AgSBr3 (P-1) by r²SCAN+rVV10 => mean Bader charge (Ag) 0.60 e, mean Bader charge (S) 0.13 e, mean Bader charge (Br) -0.24 e
Bi$_{2}$La$_{5}$Si (No. 62) by r²SCAN+rVV10 => mean Bader charge (La) 1.09 e, mean Bader charge (Si) -2.03 e, mean Bader charge (Bi) -1.71 e
tantalum ditelluride (No. 194) by r²SCAN+rVV10 => mean Bader charge (Ta) 1.30 e, mean Bader charge (Te) -0.65 e
Rb4Ag2BiAs (Amm2) by r²SCAN+rVV10 => mean Bader charge (Rb) 0.72 e, mean Bader charge (Ag) -0.30 e, mean Bader charge (Bi) -1.08 e, mean Bader charge (As) -1.19 e
C$_{2}$Ca$_{2}$Ni (No. 15) by r2SCAN => mean Bader charge (Ca) 1.36 e, mean Bader charge (Ni) -0.60 e, mean Bader charge (C) -1.05 e
Co$_{2}$NiZn (No. 99) by r2SCAN => mean Bader charge (Co) 0.03 e, mean Bader charge (Ni) -0.19 e, mean Bader charge (Zn) 0.13 e
CoGeU (No. 62) by r2SCAN => mean Bader charge (U) 1.36 e, mean Bader charge (Co) -0.50 e, mean Bader charge (Ge) -0.86 e
AgPdF4 (P21/c) by r2SCAN => mean Bader charge (Ag) 0.92 e, mean Bader charge (Pd) 1.57 e, mean Bader charge (F) -0.62 e
Ba$_{6}$Br$_{2}$P$_{2}$S (No. 12) by r²SCAN+rVV10 => mean Bader charge (Ba) 1.26 e, mean Bader charge (P) -1.93 e, mean Bader charge (S) -1.51 e, mean Bader charge (Br) -0.91 e
C$_{12}$H$_{10}$O$_{4}$PbS$_{2}$ (No. 15) by r²SCAN+rVV10 => mean Bader charge (Pb) 1.24 e, mean Bader charge (H) 0.09 e, mean Bader charge (C) 0.26 e, mean Bader charge (O) -1.22 e, mean Bader charge (S) -0.17 e